* Zr2TiN3 (P63/mmc, #194): PBEsol+DMFT electronic specific-heat coefficient γ 7.632 mJ/(mol K²)
* Mo (molybdenum) (Im-3m, #229), ε_biax = -0.75% in the (111) plane: PBEsol+DMFT electronic specific-heat coefficient γ 1.516 mJ/(mol K²) [observed: unstrained Mo (Im-3m): Sommerfeld coefficient = 1.83 mJ/(mol K²)]